First-principles data

Formula & Space group & Case & Theory & Remark & Result \\
\hline
RbBaAs & F-43m & - & PET-OMAD-S (machine-learned potential) & - & bulk modulus 16 GPa \\
Ba2CoReO6 (barium cobalt rhenium oxide) & Fm-3m, No. 225 & - & r2SCAN+U & - & electrons per atom (filled shells, Ba 5p) 5.9; band centre from the valence band top (filled shells, Ba 5p) -12.63 eV; electrons per atom (filled shells, Co 3d) 7.2; band centre from the valence band top (filled shells, Co 3d) -4.36 eV; electrons per atom (filled shells, Re 5d) 4.0; band centre from the valence band top (filled shells, Re 5d) -6.24 eV \\
amorphous Hf56La44 oxide & - & - & r2SCAN with HSE06's shift & a learned potential made the glass & calculated Tauc gap 5.411 eV; refractive index at 633 nm 2.062 \\
Ag2BiF6 & C2/m & - & r2SCAN shifted to the HSE06 gap & - & calculated onset above band gap 0.00 eV; onset of direct absorption at 10 per μm 0.88 eV; efficiency of an ideal solar cell 0.5 μm thick by direct absorption 24.3 % \\
intermetallic Sc2MgHf & P4/mmm, No. 123 & - & DFT (r2SCAN) & - & mean Bader charge (Sc) 1.03 e; mean Bader charge (Mg) -0.53 e; mean Bader charge (Hf) -1.54 e \\
intermetallic Cu3Ni2AgIn2 & R3m, No. 160 & - & SevenNet-0 (machine-learned potential) & - & formation energy 0.1 eV per atom \\
KTlCaCl6 & P-31c & - & r2SCAN+rVV10 & - & volume 30 Å³ per atom \\
Cl5 Cs2 F1 Tc1 & I4mm, No. 107 & - & r2SCAN+rVV10 & - & calculated band gap 2.1 eV \\
MgCdHg2Se4 & I-42m & +1.6% uniaxial strain along [100] & hybrid DFT (HSE06) & - & lowest optical phonon at the zone centre (negative if imaginary) 26.33 cm⁻¹ \\
ZrTaO4 & P21/c & - & DFT (r2SCAN) & - & volume 12 Å³ per atom \\
Ce2Cu2Zn & C2/m & (001) surface & DFT (r2SCAN) & - & surface energy 1.0 J/m² \\
perovskite dysprosium orthogallate & - & - & DFT (r2SCAN) & - & nearest neighbours (Ga–O) 1.97 Å; nearest neighbours (Dy–O) 2.24 Å \\